DFT results

Gd2Cl3 [C2/m]
functional: r2SCAN+rVV10 and HSE06
static dielectric constant: 9.7